Calculated properties

According to r2SCAN, La2Ni7Al3 in P2/m has a real part of the dielectric function at 633 nm of -6.8 and a dielectric loss factor ε″ at 633 nm wavelength of 17.
At the r2SCAN level, Ca2IrAgC in P4/mmm shows a real part of the dielectric function at 633 nm of -0.81 and a dielectric loss factor ε″ at 633 nm wavelength of 6.1.
According to r2SCAN, Ti3NbGe2C2 in P3m1 has a real part of the dielectric function at 633 nm of 2.4 and a dielectric loss factor ε″ at 633 nm wavelength of 17.
According to r2SCAN, Sc4RhAg in F-43m, No. 216 has a real part of the dielectric function at 633 nm of 1.1 and a dielectric loss factor ε″ at 633 nm wavelength of 26.
According to r2SCAN, SrNi2Si2N in I4/mmm has a real part of the dielectric function at 633 nm of -0.80 and a dielectric loss factor ε″ at 633 nm wavelength of 6.3.
According to r2SCAN, ScGaSi in C2/m, No. 12 has a real part of the dielectric function at 633 nm of -0.86 and a dielectric loss factor ε″ at 633 nm wavelength of 24.
According to r2SCAN, Y2AgGa3 in Fmmm, No. 69 has a real part of the dielectric function at 633 nm of -2.7 and a dielectric loss factor ε″ at 633 nm wavelength of 14.
At the r2SCAN level, NiRu2Al3 in P4/mmm, No. 123 shows a real part of the dielectric function at 633 nm of -1.3 and a dielectric loss factor ε″ at 633 nm wavelength of 10.
At the r2SCAN level, Ag2ZnSn in P4/mmm, No. 123 shows a real part of the dielectric function at 633 nm of -23 and a dielectric loss factor ε″ at 633 nm wavelength of 17.
According to r2SCAN, HoPdSn in P-62m has a real part of the dielectric function at 633 nm of -1.8 and a dielectric loss factor ε″ at 633 nm wavelength of 18.
At the r2SCAN level, ScNi2Sb2 in P4/nmm, No. 129 shows a dielectric loss factor ε″ at 633 nm wavelength of 18.
At the r2SCAN level, CrFeRh2 in Pmmm, No. 47 shows a real part of the dielectric function at 633 nm of -6.1 and a dielectric loss factor ε″ at 633 nm wavelength of 37.
According to r2SCAN, AgAu8Zn6 in R-3, No. 148 has a real part of the dielectric function at 633 nm of -22 and a dielectric loss factor ε″ at 633 nm wavelength of 14.
At the r2SCAN level, Ca3Zr2TaN6 in C2/m, No. 12 shows a real part of the dielectric function at 633 nm of 4.8 and a dielectric loss factor ε″ at 633 nm wavelength of 0.27.
At the r2SCAN level, Y2Co2Te in P63/mmc, No. 194 shows a real part of the dielectric function at 633 nm of 9.0 and a dielectric loss factor ε″ at 633 nm wavelength of 15.
According to r2SCAN, Hf3AuC2 in P63/mmc, No. 194 has a real part of the dielectric function at 633 nm of -0.78 and a dielectric loss factor ε″ at 633 nm wavelength of 21.
At the r2SCAN level, Ca3HfTa3N8 in R-3m, No. 166 shows a real part of the dielectric function at 633 nm of 6.5 and a dielectric loss factor ε″ at 633 nm wavelength of 0.40.
At the r2SCAN level, YPd2Si in Pnma, No. 62 shows a real part of the dielectric function at 633 nm of 1.5 and a dielectric loss factor ε″ at 633 nm wavelength of 23.
According to r2SCAN, Nb5Al3 in I4/mcm, No. 140 has a real part of the dielectric function at 633 nm of 2.7 and a dielectric loss factor ε″ at 633 nm wavelength of 24.
According to r2SCAN, Sc2RuGa in P4/mmm, No. 123 has a real part of the dielectric function at 633 nm of 1.2 and a dielectric loss factor ε″ at 633 nm wavelength of 23.
At the r2SCAN level, Ca2PtSi3 in Fmmm, No. 69 shows a real part of the dielectric function at 633 nm of 7.2 and a dielectric loss factor ε″ at 633 nm wavelength of 11.
According to r2SCAN, LaYPd2 in P21/m, No. 11 has a real part of the dielectric function at 633 nm of 0.14 and a dielectric loss factor ε″ at 633 nm wavelength of 16.
According to r2SCAN, Sc2Ni3Ge4 in Cmce, No. 64 has a real part of the dielectric function at 633 nm of -1.2 and a dielectric loss factor ε″ at 633 nm wavelength of 19.
According to r2SCAN, Ca3ScIn4 in P4/mmm, No. 123 has a real part of the dielectric function at 633 nm of -5.7 and a dielectric loss factor ε″ at 633 nm wavelength of 18.
At the r2SCAN level, Ce3Ga4Cl in I4/mcm, No. 140 shows a real part of the dielectric function at 633 nm of 2.9 and a dielectric loss factor ε″ at 633 nm wavelength of 20.
At the r2SCAN+rVV10 level, Y8AsTe4S3 in R-3m shows a real part of the dielectric function at 633 nm of 0.83 and a dielectric loss factor ε″ at 633 nm wavelength of 13.
At the r2SCAN level, CaNiAl6 in P4/mmm shows a real part of the dielectric function at 633 nm of 5.2 and a dielectric loss factor ε″ at 633 nm wavelength of 19.
According to r2SCAN, La2Cu4AgGa3 in P-4m2, No. 115 has a real part of the dielectric function at 633 nm of -8.0 and a dielectric loss factor ε″ at 633 nm wavelength of 15.
At the r2SCAN level, LaNiPdSnAs in P4/nmm shows a real part of the dielectric function at 633 nm of -3.2 and a dielectric loss factor ε″ at 633 nm wavelength of 15.
At the r2SCAN level, Sc6Au5In in Immm, No. 71 shows a real part of the dielectric function at 633 nm of -0.57 and a dielectric loss factor ε″ at 633 nm wavelength of 9.2.
At the r2SCAN level, YSc6S8 in Fm-3m, No. 225 shows a real part of the dielectric function at 633 nm of -1.8 and a dielectric loss factor ε″ at 633 nm wavelength of 1.4.
At the r2SCAN level, La4AgAl in P21/m shows a real part of the dielectric function at 633 nm of -10 and a dielectric loss factor ε″ at 633 nm wavelength of 23.